First-principles data

Formula  Symmetry  Case  Theory  Remark  Result
rhombohedral MgZn2Fe3O8  R-3m, #166  -  r²SCAN+U  -  EFG V_zz (Mg) -0.55 ×10²¹ V/m²; (V_xx − V_yy)/V_zz at the Mg site 0.00; absolute value of the nuclear quadrupole coupling constant of magnesium 2.64 MHz; maximum magnesium nuclear quadrupole resonance (NQR) frequency 0.793 MHz; EFG V_zz (Zn) 0.33 ×10²¹ V/m²; (V_xx − V_yy)/V_zz at the Zn site 0.00
rhombohedral Nb3MnFe8  R3m, #160  -  r2SCAN  -  manganese site moment 3.68 μ_B
tetragonal Hf2FeCo  P4/mmm, #123  -  PBEsol  -  formation energy per atom -0.39 eV per atom
tetragonal Ti6ZnSn  P4/mmm, #123  (001)-plane biaxial strain: +1.5%  PBEsol  -  DOS within ~0.2 eV of E_F 1.105 states/eV per atom; strain energy 3.269 meV atom⁻¹; average in-plane stress (tensile positive) 2.253 GPa
monoclinic Bi4V2O11  P2/c, #13  -  r2SCAN  -  ⟨V_Bader⟩(Bi) 18.2 Å3; ⟨V_Bader⟩(V) 7.4 Å3; ⟨V_Bader⟩(O) 14.4 Å3
alumohydrocalcite (CaAl2(CO3)2(OH)4·4H2O)  -  -  r²SCAN+rVV10  -  stiffness matrix element C45 1.1 GPa; stiffness matrix element C46 0.6 GPa; stiffness matrix element C56 -2.1 GPa
rhombohedral La5Fe2B6  R-3m, #166  -  r2SCAN  -  EFG V_zz (Fe) 5.86 ×10²¹ V/m²; (V_xx − V_yy)/V_zz at the Fe site 0.00; EFG V_zz (B) 0.45 ×10²¹ V/m²; (V_xx − V_yy)/V_zz at the B site 0.05; absolute value of the nuclear quadrupole coupling constant of boron 0.443 MHz; maximum boron nuclear quadrupole resonance (NQR) frequency 0.222 MHz
LaI2Br  Cmcm  -  r²SCAN+D3  -  E_exf 13.2 meV/Å²
trigonal thallium tungstate  P-3m1, #164  -  a fit to the RPA's screening (on r²SCAN's bands)  -  screening wave vector 1.25 Å⁻¹
triclinic Ti3Te5  P-1, #2  -  HSE06  -  largest magnitude of the magnetisation integrated over one Ti-centred atomic sphere 0.86 μ_B
Cu2AgAu6  C2/m  -  r2SCAN  -  modulus of rigidity 21.3 GPa; elastic modulus 61.0 GPa; Poisson coefficient 0.43; mass per unit volume 16 g/cm3; modulus of hydrostatic compression 146 GPa; A^U 4.1
cubic Fe3Sn  Pm-3m, #221  -  r2SCAN  -  R(450 nm) 48 %; R(550 nm) 63 %; R(633 nm) 66 %; R(650 nm) 66 %
distorted antiperovskite Ca3AsN  -  missing As atom  r²SCAN with HSE06 band edges  further charges may be stable  no-phonon line energy for electron trapping by the defect in charge state +2 1.21 eV; Franck–Condon relaxation energy on electron trapping by the +2 charge state 0.38 eV; average phonon energy for electron capture in charge state +2 37 meV; lower bound on the electron–phonon coupling strength (Huang–Rhys S) for electron capture at defect charge +2 10.2; classical nonradiative multiphonon (NMP) barrier for electron capture in charge state +2 0.45 eV; PL peak position for radiative electron capture by the +2 charge state 0.82 eV
hexagonal PdPtSi  P-62m, #189  -  r2SCAN  -  R(450 nm) 51 %; R(550 nm) 50 %; R(633 nm) 62 %; R(650 nm) 62 %
monoclinic Mn3Sn(PO4)4  Pm, #6  -  PBEsol+DMFT at 600 K, paramagnetic  -  maximum root-mean-square z component of the instantaneous local moment in DMFT 4.85 μ_B; DMFT long-time local moment along one axis in the paramagnetic state, maximum over sites 4.84 μ_B; PM-phase electronic gap within DMFT 2.61 eV
tetragonal CaY3Mn4Si4  P4mm, #99  -  r2SCAN  -  ⟨V_Bader⟩(Ca) 14.0 Å3; ⟨V_Bader⟩(Y) 17.5 Å3; ⟨V_Bader⟩(Mn) 14.3 Å3; ⟨V_Bader⟩(Si) 27.9 Å3
Ag(001)/Ta-ended Ta2AlC(0001) (211 MAX structure)  -  -  r²SCAN+rVV10  -  work of separation 3.12 J/m^2; work of adhesion W_ad (at most 2γ_metal) 2.59 J/m^2; wetting angle θ 0 °; interfacial separation 2.33 Å
rhombohedral Zn2GaCr3Te8  R-3m, #166  -  r²SCAN+rVV10  -  mean Zn on-site force constant 78 N/m; mean Ga on-site force constant 73 N/m; mean Cr on-site force constant 143 N/m; mean Te on-site force constant 115 N/m
tetragonal MnAgZn4  P4/mmm, #123  -  r2SCAN  -  volume per atom 14.6 A^3/atom
ZrV2B6  P6/mmm  -  r2SCAN  -  volume per atom 8.7 A^3/atom
monoclinic InAlSe3  Cm, #8  -  r²SCAN+rVV10  -  calculated E_gap 1.23 eV
rhombohedral NbWMn4GaGe  R3m, #160  -  r²SCAN+rVV10  -  formation energy per atom -0.07 eV per atom
LuGa3  Pm-3m  -  r2SCAN  -  closest Lu–Ga contact distance 2.94 Å
cubic Sc2NiAl  Fm-3m, #225  -  r2SCAN  -  K_0 95 GPa
trigonal CsTlWBr6  P-31c, #163  -  r²SCAN+U+rVV10  -  volume per atom 39.3 A^3/atom
monoclinic Y6SnAs2Te3  C2/m, #12  -  r²SCAN+rVV10  -  ρλ along the worst axis 34.6 ×10⁻¹⁶ Ω m²
monoclinic FeRuO4(10-1) surface  P2_1/c, #14  top layer 2 O, then FeRu  r2SCAN  -  site-projected magnetic moment of the outermost Ru atoms 1.21 μ_B; site-projected magnetic moment of the outermost Fe atoms 3.52 μ_B
MgZn2-type YbMg2  -  -  r2SCAN  -  bare conduction-electron plasma energy E_p 3.68 eV; position of the lowest plasmon resonance 10.88 eV; quasi-static Q_LSPR (−ε_1/ε_2) at 633 nm 2.5; solar-weighted absorptance of an optically thick sample 21 %; daylight transmittance of a 10 nm film 44 %; width of the photon-energy range with hyperbolic dispersion 0.00 eV
Ca2Cu4SiGe  P-3m1  -  OFR2  -  DOS within ~0.4 eV of E_F 0.369 states/eV per atom
hexagonal DyPtIn  P-62m, #189  -  r2SCAN  -  imaginary part of the interband dielectric function at 3 eV 11; imaginary part of the interband dielectric function at 5 eV 8.2
orthorhombic Hf5Bi  Cmmm, #65  -  r2SCAN  -  mean imaginary part of the interband dielectric function from 800 to 2500 nm 41
d-type potassium copper fluoride  -  T = 300 K  r2SCAN  -  phonon thermal conductivity 2.1 W/mK; isotopically pure lattice thermal conductivity 2.1 W/mK; lattice contribution to the thermal conductivity with 100 nm grains 1.9 W/mK; lattice heat diffusivity 0.74 mm²/s; isochoric heat capacity per unit volume 2.79 MJ/(m³ K); C_v-weighted anharmonic phonon linewidth as % of frequency 5.9